Q: What does r²SCAN give for FePd3 in I4/mmm, tetragonal?
A: The volume of the unit cell is 115.1 Å³ and the number of formula units Z is 2.

Task: estimate the PBEsol result for Cd2GaTaP4 in Pmm2, orthorhombic.
Answer: volume of the unit cell 183.6 Å³ and number of formula units Z 1